Calculated properties

According to r²SCAN+rVV10, C9H10NO9Tb (P-1, triclinic) has a K/μ of 1.62, a compressional wave velocity of 3.90 km/s, a transverse sound velocity of 2.27 km/s, an average sound velocity of 2.52 km/s, a Debye temp. of 350 K and a glass limit of κ_lat of 1.0 W/m-K.
At the r²SCAN+U level, SrNiCoF6 (P-31c, trigonal) shows a K/μ of 2.83, a compressional wave velocity of 5.21 km/s, a transverse sound velocity of 2.55 km/s, an average sound velocity of 2.87 km/s, a Debye temp. of 353 K and a glass limit of κ_lat of 0.98 W/m-K.